Simulation summary

When Y3SiN4Br [P-43m] is calculated with PET-MAD-S 1.6 (machine-learned potential), the volume of the conventional unit cell is 144.5 Å³, the number of atoms in the cell is 9 and the volume per atom is 16.05 Å³.

When CoNi4Pt3 [P4/mmm] is calculated with r²SCAN, the volume of the conventional unit cell (8 atoms) is 100.2 Å³ and the volume per atom is 12.53 Å³.

When NbRh2Pt [P4/mmm] is calculated with r²SCAN, the volume of the conventional unit cell is 59.24 Å³, the number of formula units Z is 1 and the volume per atom is 14.81 Å³.

We ran LDA on ordered Ta0.5Nb0.5Au4 [Cmmm] and found that its volume of the conventional unit cell is 333.7 Å³ and its number of atoms in the cell is 20.